tetragonal Mg4Er3 in No. 139, H in an interstitial position / r2SCAN (remark: in a cell of 14 atoms) / H binding energy (one added atom) 0.58 eV / relaxation volume Ω_rel of an interstitial hydrogen atom -1.1 Å^3
tetragonal Nb3Ge2 in No. 127, H in an interstitial position / r2SCAN / H binding energy (one added atom) 0.10 eV / relaxation volume Ω_rel of an interstitial hydrogen atom 1.7 Å^3 / change in total cell magnetisation on addition of one hydrogen atom 0.00 μB
orthorhombic ReMo3Si8 in No. 31, H in an interstitial position / r2SCAN / H binding energy (one added atom) -1.38 eV / relaxation volume Ω_rel of an interstitial hydrogen atom 3.4 Å^3 / change in total cell magnetisation on addition of one hydrogen atom 0.00 μB
monoclinic SnBeLiPN4 in No. 7, H in an interstitial position / r2SCAN (remark: may include the filling of a band) / H binding energy (one added atom) -1.74 eV